Computed values

MgPdPtSc [F-43m] / DFT-r2SCAN / DOS at the Fermi level (SOC included) 0.48 per eV per atom
CoNbO6Rh [P4_2nm] / r2SCAN+U / μ_0M_s 0.13 T / spin polarisation at the Fermi level -100 %
AuPaRbTe3 [Cmcm] / r2SCAN+rVV10 / DOS effective mass m_d* of the conduction band 9.7 m₀ / conduction band effective density of states N_c at 300 K 7.6e+20 cm^-3 / gap to the next-higher conduction band in the same spin channel 0.00 eV / hole density-of-states effective mass 24 m₀ / effective density of states for holes at T = 300 K 2.9e+21 cm^-3 / separation of the two highest valence bands in the VBM spin channel 0.00 eV
AlNbO8Sr4 [P2_1/c], La(Sr) defect, 4e site (0.21, 0.22, 0.55) / DFT-HSE06 (remark: further charges may be stable) / (+/0) charge transition level above the VBM 4.10 eV / (+/0) charge transition level below the CBM 0.50 eV
V2S3 [P-1] / DFT-HSE06 / calculated minimum direct band gap 0.71 eV
Ir(111) on PbF2(111) (fluorite structure) / r2SCAN+rVV10 (remark: this method failed a lab check: a work of adhesion's change between two substrates) / reversible work per unit area to separate the interface into two free surfaces 0.86 J/m2 / W_adh (upper limit 2 × metal surface energy) 0.86 J/m2 / angle of contact 135 deg
Sc2O2Se [P63/mmc], at 300 K / DFT-r2SCAN / lattice thermal conductivity κ_L 13 W/m-K / k_L (no isotope scattering) 14 W/m-K / polycrystalline lattice thermal conductivity (100 nm grain size) 9.1 W/m-K / lattice contribution to the thermal diffusivity 5.5 mm²/s / ρc_v 2.39 MJ/(m³ K) / heat-capacity-weighted phonon–phonon linewidth in per cent of frequency 1.3
P21/m ZrTe3(001) on P63/mmc BaAgP(10-10) / r2SCAN+rVV10 with HSE06 band edges (remark: this method failed a lab check: a barrier's change between two metals on one substrate) / Φ_Bn 0.878 eV / Φ_Bp -0.143 eV
O9V2Zn4 [P2_1], vanadium antisite on the zinc site, 2a position with (x, y, z) = (0.28, 0.7, 0.39) / r2SCAN with HSE06 band edges / 0–0 transition energy for electron capture starting from charge state +3 2.10 eV / reorganization energy for electron capture by the q = +3 defect 0.73 eV / mean energy of the phonons coupled to electron capture by a center of charge +3 65 meV / HR factor S, lower limit (e⁻ capture, charge state +3) 11.2 / classical electron capture barrier ΔE_b (initial charge +3) 0.64 eV / E_em (radiative e⁻ capture, initial charge +3) 1.37 eV
Tutton's salt Cs2Fe(SO4)2·6H2O / DFT-HSE06 / calculated E_gap 4.31 eV
LuIr2(111) [Fd-3m] on Ta5N6(0001) [P6_3/mcm] / r2SCAN+rVV10 / work per unit area to separate the interface into two free surfaces 4.78 J/m2 / closest atomic contact across the interface 2.34 Å / contact potential difference V_CPD -1.57 eV
MgPt2Zr [Fm-3m] / DFT-r2SCAN / L* value 69 / a* 10 / CIELAB yellow-blue coordinate b* 3 / CIELAB chroma C* 11